Calculated properties

Calculations on TaNbWMn (F$\bar{4}$3m, no. 216) with DFT-r2SCAN yield a magnetic moment of 0.2 μB/atom. With HSE06+D3, we obtain for CsZnAlTe3 (P2221) a magnetic moment of 0.0 μB/atom. With DFT-r2SCAN, we obtain for CaCuP$_2$O$_7$ (P2$_1$/c, no. 14) a magnetic moment of 0.0 μB/atom. With DFT-r2SCAN, we obtain for V$_6$MoMn (P4/mmm, no. 123) a magnetic moment of 0.0 μB/atom. Calculations on (HNO$_3$)(XeF$_2$) (Pnma, no. 62) with r2SCAN+D4 yield a magnetic moment of 0.0 μB/atom. Calculations on Cu$_3$WSbSe$_3$ (R3m, no. 160) with DFT-r2SCAN yield a magnetic moment of 0.0 μB/atom. Calculations on gadolinium pyrosilicate (C2/m, no. 12) with DFT-r2SCAN yield a magnetic moment of 0.0 μB/atom. With r2SCAN+rVV10, we obtain for BaLaRh$_2$Sb$_2$ (P$\bar{3}$m1, no. 164) a magnetic moment of 0.0 μB/atom. Calculations on Be$_4$ZrN$_4$ (P2/c, no. 13) with DFT-r2SCAN yield a magnetic moment of 0.0 μB/atom. Calculations on hexagonal Laves phase YOs$_2$ with RPBE yield a magnetic moment of 0.0 μB/atom. Calculations on AgRhF$_6$ (P$\bar{1}$, no. 2) with DFT-r2SCAN yield a magnetic moment of 0.2 μB/atom. Calculations on ordered LaCo$_2$As$_{0.5}$P$_{1.5}$ (Amm2, no. 38) with PBEsol+SOC yield a magnetic moment of 0.2 μB/atom.